First-principles data

Crystal, Space group, Method, Result
CsLa₂RuTe₂, P3̄m1, DFT-r2SCAN, unit cell volume 223.6 Å³; number of atoms in the cell 6
InPaN₂, R3̄m, DFT-r2SCAN, "unit cell volume (hexagonal axes, Z = 3) 217.4 Å³"
Sc₂BiTe, P6̄m2, DFT-r2SCAN, unit cell volume 107.0 Å³; number of formula units Z 1
Ge₃Bi₂Te₆, R3m, rVV10, "unit cell volume (hexagonal axes, 33 atoms) 1070 Å³; volume per atom 32.41 Å³"
YPdZn2Al, Imm2, DFT-PBEsol, unit cell volume (10 atoms) 177.9 Å³
HfNi4, I4/m, MACE-MPA-0 (machine-learned potential), unit cell volume 125.9 Å³; number of atoms in the cell 10
K₂YScTe₄, P2/m, PBEsol+D3(BJ)-ATM, unit cell volume 249.7 Å³; number of atoms in the cell 8
InGa3As4, Pmm2, DFT-r2SCAN, unit cell volume 192.8 Å³; number of formula units Z 1
C₂N₂Te₂, P2₁2₁2₁, rev-vdW-DF2, unit cell volume 555.5 Å³; number of formula units Z 4; volume per atom 23.15 Å³
LiHClBr, Cm, PET-OMat-S (machine-learned potential), unit cell volume (Z = 2) 190.0 Å³
NiAgCu2, R3m, SevenNet-l3i5 (machine-learned potential), "unit cell volume (hexagonal axes, 12 atoms) 161.0 Å³; volume per atom 13.42 Å³"
NbW3VC5, P3m1, PET-OMat-S (machine-learned potential), unit cell volume 105.4 Å³; number of formula units Z 1; volume per atom 10.54 Å³